| formula | space group | functional | unit cell volume (hexagonal axes, Z = 3) [Å³] | volume per atom [Å³] |
|---|---|---|---|---|
| ZnAlAsS | R3m, No. 160 | PET-OMAD-S (machine-learned potential) | 253.0 | 21.08 |